Calculated properties

At the PBE level, zinc-blende aluminum arsenide shows a conventional cell volume of 188.7 Å³ and a number of atoms in the cell of 8.
According to r²SCAN+rVV10, Pt12AlSn11Te12 [P1] has a cell volume of 823.7 Å³ and a number of atoms in the cell of 36.